DFT results

When Ag24(AsO4)7(PO4) (P-4) is calculated with HSE06, the volume of the unit cell is 992.6 Å³, the number of atoms in the cell is 64 and the volume per atom is 15.51 Å³. When Zr3ZnC (Cmmm) is calculated with r2SCAN, the volume of the conventional unit cell is 364.6 Å³, the number of atoms in the cell is 20 and the volume per atom is 18.23 Å³. When In3B4P4As3 (R3m) is calculated with HSE06, the volume of the unit cell (hexagonal axes) is 728.1 Å³ and the number of formula units Z is 3. When PbZnTe2 (R-3m) is calculated with MACE-MPA-0 (machine-learned potential), the unit-cell volume (hexagonal axes) is 350.3 Å³ and the number of formula units Z is 3. We ran PBEsol on In2GaAsSb2 (Imm2) and found that its unit-cell volume (Z = 2) is 363.9 Å³. We ran r2SCAN on NbPt3Si (P4/mmm) and found that its cell volume (20 atoms) is 314.2 Å³ and its volume per atom is 15.71 Å³. When SrPt2Si2 (P4/nmm) is calculated with PBE, the unit-cell volume is 186.5 Å³, the number of atoms in the cell is 10 and the volume per atom is 18.65 Å³. We ran PET-OMat-S (machine-learned potential) on YCdAl (Cmcm) and found that its unit-cell volume (Z = 4) is 275.4 Å³. When Y4Cu5Zn3 (Pm) is calculated with r2SCAN, the unit cell volume (Z = 1) is 219.5 Å³. We ran HSE06 on CaHfCu2 (P4/mmm) and found that its volume of the unit cell is 79.01 Å³, its number of formula units Z is 1 and its volume per atom is 19.75 Å³. We ran PBEsol on VMo3B4 (Pm) and found that its unit cell volume is 79.06 Å³ and its number of atoms in the cell is 8. We ran PBE+D3(BJ) on SnCdO2 (Cm) and found that its volume of the conventional unit cell is 450.4 Å³ and its number of formula units Z is 6. We ran PET-OMat-S (machine-learned potential) on CsK2Co3Se6 (C2/m) and found that its volume of the unit cell (Z = 2) is 544.7 Å³ and its volume per atom is 22.70 Å³. We ran r2SCAN+D4 on LuCl3 (P6_3/mmc) and found that its unit cell volume is 256.2 Å³ and its number of formula units Z is 2. When SnGeSi2O8 (Immm) is calculated with PET-MAD-S 1.6+D3(BJ) (machine-learned potential), the conventional cell volume is 219.9 Å³ and the number of formula units Z is 2. When Mg2Al3GaS4Se4 (P1) is calculated with HSE06, the unit cell volume is 336.1 Å³, the number of formula units Z is 1 and the volume per atom is 24.00 Å³. When L12 AgPt3 (Pm-3m) is calculated with PBEsol, the unit cell volume (4 atoms) is 61.07 Å³. We ran PBEsol on In3GaTe2Se2 (F222) and found that its cell volume V (32 atoms) is 884.3 Å³ and its volume per atom is 27.64 Å³. We ran PBEsol on RuNiAl (P3m1) and found that its volume of the unit cell is 77.56 Å³ and its number of atoms in the cell is 6. We ran r2SCAN on CoIn3 (P63/mmc) and found that its conventional cell volume (8 atoms) is 188.8 Å³. We ran r2SCAN on Fe4CoSi (P3m1) and found that its cell volume is 67.44 Å³ and its number of formula units Z is 1. When rutile MnO2 is calculated with PBE, the cell volume is 56.22 Å³, the number of formula units Z is 2 and the volume per atom is 9.370 Å³. When Zn4SSe2Te (Amm2) is calculated with Stillinger-Weber (force field), the unit-cell volume is 377.5 Å³ and the number of formula units Z is 2. When YSc2Pd4In (R-3m) is calculated with MACE-MPA-0 (machine-learned potential), the unit cell volume (hexagonal axes, Z = 3) is 456.2 Å³.